First-principles data

| crystal | space group | theory | result |
|---|---|---|---|
| magnesium copper fluoride MgCu₂F₁₂ | P4̄m2, #115 | SevenNet-l3i5+D3(BJ) (machine-learned potential) | unit-cell volume 205.9 Å³; number of atoms in the cell 15; volume per atom 13.73 Å³ |
| cubic perovskite ZrSrO₃ | - | PBEsol | unit-cell volume (5 atoms) 70.63 Å³ |